According to r²SCAN with spin–orbit coupling, Cd4TeSeS2 [I-42m] (remark: The undoped crystal's own electrons and holes change the coefficient by 10 μV/K or more up to 10¹⁸ per cm³ at 900 K, and the second set's often at heavier doping and lower temperature too. Those values hang on the gap, and on giving electrons and holes the same relaxation time. r2SCAN usually makes a gap too narrow. HSE06 gives these bands a gap of 1.44 eV) has a undoped conductivity over relaxation time (a, 600 K) of 0.00019 ×10¹⁸ per Ω m s, a undoped conductivity over relaxation time (a, 900 K) of 0.010 ×10¹⁸ per Ω m s, a undoped conductivity over relaxation time (c, 600 K) of 0.00019 ×10¹⁸ per Ω m s and a undoped conductivity over relaxation time (c, 900 K) of 0.010 ×10¹⁸ per Ω m s.
According to r²SCAN+rVV10 with HSE06 band edges, BeO (10-10) (P63mc)/FeAs2 (010) (Pnnm) has a valence offset (film less substrate) of -2.64 eV and a conduction offset (film less substrate) of 5.63 eV.
At the DFT-r2SCAN level, Sr3P3N7 [P2/c] (at 600 K) shows a frequency below which heat is carried (50%) of 62 cm-1 and a frequency below which heat is carried (90%) of 543 cm-1.
According to DFT-PBEsol, CaB4O7 [Cmcm] ((001)-plane biaxial strain: +2.4%) has a volume of 9 Å³ per atom.
According to DFT-r2SCAN, Ca2TiSnO6 [Fm-3m] has an energy of formation of -2.9 eV per atom.
According to revTPSS, CaAlSiN3 [Cc] has a theoretical least direct gap of 3.39 eV. Measurements on CaAlSiN3 (orthorhombic, Cmc21) find a band gap of 4.91 eV.
According to DFT-r2SCAN, Cu5Al [Cmmm] has a width of hyperbolic range of 0.00 eV and a mean interband ε2 from 800 to 2500 nm of 23.
According to r²SCAN+rVV10, the (001) face of mixed-valence perovskite CsAuI3 (outermost layer half a plane of Cs, subsurface I) has a tensile surface stress averaged over directions of -0.1 N/m.
At the DFT-PBEsol level, ScCo2 [Fd-3m] shows a density of states within about 0.2 eV of the Fermi level of 1.274 states/eV per atom, a spin polarisation near the Fermi level of -27.66 % and a largest spin moment on one atom of 0.862 μB.
At the DFT-r2SCAN level, Mg5Ag2In [I4/mcm] shows an electrons per atom (filled shells, Ag 4d) of 9.9, a band centre from the Fermi level (filled shells, Ag 4d) of -5.58 eV, an electrons per atom (filled shells, In 5s) of 1.7, a band centre from the Fermi level (filled shells, In 5s) of -5.83 eV, an electrons per atom (filled shells, In 5p) of 3.7 and a band centre from the Fermi level (filled shells, In 5p) of -2.49 eV.
At the PET-OMat (a learned potential that was trained on PBE), at its own relaxed structure and not DFT's level, C15 LaRu2 shows an energy of formation of -0.1 eV per atom.
According to DFT-HSE06, a Mg_{Hf}-F_{O} pair in o-HfO2 [Pca21] has a binding energy (positive if they attract) (Fermi level at mid-gap) of 0.92 eV.
According to r²SCAN+U, Co9Au6O20 [R-3m] has an energy of formation of -0.8 eV per atom.
According to DFT-HSE06, chalcopyrite AgGaSe2 (ε_[110] = +1.6%, uniaxial) has a lowest optical phonon at the zone centre (negative if imaginary) of 30.55 cm⁻¹.
According to DFT-r2SCAN, ZrTaCu [P4/nmm] (remark: metallic, and in good metals electrons carry most of the heat) has a bulk over shear modulus of 2.69, a longitudinal sound speed of 4.49 km/s, a transverse sound speed of 2.24 km/s, a mean sound speed of 2.51 km/s, a Debye temperature of 288 K and a minimum lattice thermal conductivity of 0.74 W/(m K).
At the r²SCAN+rVV10 level, C7H14INaO6 [C2221] shows an energy above hull of 199 meV/atom, a cohesive energy of 4.26 eV/atom, a density of 1.94 g/cm³ and a formation energy with spin-orbit coupling of -0.587 eV/atom.
According to DFT-r2SCAN, Li2CuAs [F-43m] has a bulk modulus of 68 GPa.
At the DFT-r2SCAN level, Y2Rh4GaSi3 [P-4m2] shows an interband ε2 (3 eV) of 9.7 and an interband ε2 (5 eV) of 7.2.
At the r²SCAN+U level, Na6CoF8 [Fm-3m] shows a site moments (Co) of 2.64 μB.
According to DFT-r2SCAN, LaAgZn [Pnma] has a mean Bader charge (La) of 1.38 e, a mean Bader charge (Ag) of -0.96 e and a mean Bader charge (Zn) of -0.42 e.
According to DFT-r2SCAN, CaPdAl3 [Pnma] has a bulk modulus of 80 GPa.
According to DFT-PBEsol, the I_{Se} defect (site 1 of 6) in Cs2ZnP2Se6 [P-1] (1 out of 24) has a substitution energy of 0.1 eV.
At the DFT-r2SCAN level, YTa2Pd9 [P4/mmm] shows a mean Bader basin volume (Y) of 13.0 Å³, a mean Bader basin volume (Ta) of 13.3 Å³ and a mean Bader basin volume (Pd) of 16.7 Å³.
At the DFT-r2SCAN level, Ru3GaGe2 [P4/mmm] shows a bulk modulus of 231 GPa.
According to HSE06 with spin–orbit coupling, p-type carriers in Sc4Zr3O12 [P1] (remark: The holes are so heavy that they may hop rather than move in bands, which the calculation assumes) has a Seebeck coefficient at 300 K (doping 1e+18 per cm³) of 722 μV/K, a Seebeck coefficient at 300 K (doping 1e+19 per cm³) of 524 μV/K, a Seebeck coefficient at 300 K (doping 1e+20 per cm³) of 325 μV/K and a Seebeck coefficient at 300 K (doping 1e+21 per cm³) of 126 μV/K.
At the DFT-r2SCAN level, HoAu [Pm-3m] shows a mean Bader charge (Ho) of 1.64 e and a mean Bader charge (Au) of -1.64 e.
According to DFT-HSE06, Rb3Tl3CoBr8 [R-3m] has a theoretical band gap of 3.5 eV.
According to r²SCAN+rVV10, Ba5AuP [P21/m] has a site moments (Au) of 0.06 μB.
According to DFT-PBEsol, Cd5S2Se3 [Imm2] has a lowest optical phonon at the zone centre (negative if imaginary) of 34.21 cm⁻¹, a mean lattice thermal conductivity at 300 K of 7.903 W/(m K) and a mean lattice thermal conductivity at 300 K with a single isotope of each element of 8.106 W/(m K).
According to DFT-r2SCAN, AcAlP2 [Pnma] has an electronic permittivity by r2SCAN of 10.86.
According to r²SCAN+rVV10, MoIrCo [P21/m] has a density of states within about 0.2 eV of the Fermi level of 0.821 states/eV per atom.
According to r²SCAN with spin–orbit coupling, conduction electrons in CdGeN2 [I-42d] has a Seebeck coefficient at 900 K (doping 1e+18 per cm³) of -397 μV/K, a Seebeck coefficient at 900 K (doping 1e+19 per cm³) of -209 μV/K and a Seebeck coefficient at 900 K (doping 1e+20 per cm³) of -75 μV/K.